We ran revPBE on fcc iridium and found that its unit-cell volume (4 atoms) is 58.46 Å³ and its volume per atom is 14.62 Å³.
We ran HSE06 hybrid DFT on TbRu2B2 (space group I4/mmm) and found that its cell volume V is 147.9 Å³ and its number of atoms in the cell is 10.
We ran r2SCAN meta-GGA on Na2Rh2GeS6 (space group C2/m) and found that its unit-cell volume is 426.1 Å³ and its number of atoms in the cell is 22.
We ran r2SCAN meta-GGA on NaMn2ScO6 (space group Pmmn) and found that its cell volume is 193.8 Å³, its number of formula units Z is 2 and its volume per atom is 9.690 Å³.
When hcp silver (space group P6_3/mmc) is calculated with SevenNet-l3i5 (machine-learned potential), the cell volume is 36.11 Å³ and the number of atoms in the cell is 2.
When Sr4Ti3GeO12 (space group R-3m) is calculated with r2SCAN meta-GGA, the cell volume (hexagonal axes, Z = 3) is 700.8 Å³.
We ran DFT (PBEsol) on Mg2SiGePSb3 (space group P1) and found that its volume of the conventional unit cell is 222.5 Å³, its number of formula units Z is 1 and its volume per atom is 27.82 Å³.
We ran rVV10 on 2H-WTe2 (space group P63/mmc) and found that its cell volume V is 159.8 Å³, its number of atoms in the cell is 6 and its volume per atom is 26.63 Å³.
We ran r2SCAN+rVV10 on K2SnTe2 (space group Cmc21) and found that its cell volume V (Z = 4) is 760.8 Å³.
We ran DFT (PBEsol) on NbOS (space group Cmmm) and found that its conventional cell volume (Z = 4) is 181.8 Å³.
When Ti3NbS8 (space group P-3m1) is calculated with rev-vdW-DF2, the unit-cell volume (12 atoms) is 225.0 Å³.
We ran r2SCAN meta-GGA on IrZn (space group C2/m) and found that its unit-cell volume (8 atoms) is 111.0 Å³ and its volume per atom is 13.88 Å³.
When PdGeTeO6 (space group P312) is calculated with r2SCAN meta-GGA, the volume of the conventional unit cell is 102.9 Å³, the number of atoms in the cell is 9 and the volume per atom is 11.43 Å³.
When TiCrN2 (space group C2/m) is calculated with DFT (PBEsol), the unit-cell volume (Z = 2) is 70.73 Å³.
When calcite-type cadmium carbonate is calculated with PET-MAD-S 1.6 (machine-learned potential), the volume of the conventional unit cell (hexagonal axes) is 344.7 Å³ and the number of atoms in the cell is 30.
When L10 iron palladium is calculated with MEAM (force field), the conventional cell volume (Z = 1) is 27.30 Å³ and the volume per atom is 13.65 Å³.